Simulation summary

Within r²SCAN, GdSn₃ intermetallic (#221) is found to have an elastic constant C11 of 76.8 GPa, an elastic constant C12 of 54.8 GPa and an elastic constant C44 of 30.1 GPa.
Within r²SCAN, Ni₄PdCu intermetallic (#12) is found to have an elastic constant C46 of -0.5 GPa.
Within r²SCAN, ordered IrGa₀.₅Al₁.₅ (#26) is found to have an elastic constant C44 of 103 GPa, an elastic constant C55 of 115 GPa and an elastic constant C66 of 106 GPa.
Within r²SCAN, SrCuAs₂ (strontium copper arsenide) (#63) is found to have an elastic constant C11 of 99.3 GPa, an elastic constant C12 of 43.1 GPa, an elastic constant C13 of 56.7 GPa, an elastic constant C22 of 137 GPa, an elastic constant C23 of 37.6 GPa and an elastic constant C33 of 115 GPa.
Within r²SCAN, Cu₂CrTi₃S₈ (copper chromium titanium sulfide) (#166) is found to have an elastic constant C11 of 158 GPa, an elastic constant C12 of 68.1 GPa, an elastic constant C13 of 64.3 GPa, an elastic constant C33 of 167 GPa, an elastic constant C44 of 37.0 GPa and an elastic constant C14 of 4.7 GPa.
Within r²SCAN, TmPtSb (thulium platinum antimonide) (#216) is found to have an elastic constant C11 of 184 GPa, an elastic constant C12 of 79.1 GPa and an elastic constant C44 of 59.9 GPa.
Within r²SCAN+rVV10, acetic acid (C₂H₄O₂) (#33) is found to have an elastic constant C11 of 23.7 GPa, an elastic constant C12 of 8.3 GPa, an elastic constant C13 of 10.1 GPa, an elastic constant C22 of 16.1 GPa, an elastic constant C23 of 9.7 GPa and an elastic constant C33 of 16.2 GPa.
tricopper silicide (Cu₃Si) (#44) was studied in r²SCAN, where its elastic constant C44 equals 64.6 GPa, its elastic constant C55 equals 61.5 GPa and its elastic constant C66 equals 67.9 GPa.
Within r²SCAN, Rb₂Sc₄O₇ (rubidium scandium oxide) (#162) is found to have an elastic constant C11 of 197 GPa, an elastic constant C12 of 90.4 GPa, an elastic constant C13 of 55.6 GPa, an elastic constant C33 of 182 GPa, an elastic constant C44 of 46.0 GPa and an elastic constant C15 of 12.9 GPa.
Within r²SCAN, RbNb₂PS₁₀ (#7) is found to have an elastic constant C11 of 17.6 GPa, an elastic constant C12 of 6.4 GPa, an elastic constant C13 of 15.1 GPa, an elastic constant C22 of 16.9 GPa, an elastic constant C23 of 9.2 GPa and an elastic constant C33 of 77.7 GPa.
ordered VFeCoGa₀.₅Al₀.₅ (#115) was studied in r²SCAN, where its elastic constant C11 equals 345 GPa, its elastic constant C12 equals 71.3 GPa, its elastic constant C13 equals 128 GPa, its elastic constant C33 equals 291 GPa, its elastic constant C44 equals 142 GPa and its elastic constant C66 equals 100 GPa.
Dy₃InC (dysprosium indium carbide) (#221) was studied in r²SCAN, where its elastic constant C11 equals 188 GPa, its elastic constant C12 equals 33.1 GPa and its elastic constant C44 equals 66.0 GPa.